Computed values

According to r2SCAN, CaPd5In2 (Immm) has an average volume per atom of 19 A^3/atom.